Computed values

At the r²SCAN level, Zn2Si (P-3m1) shows a ρ0λ within the basal plane of 5.846 10⁻¹⁶ Ω m².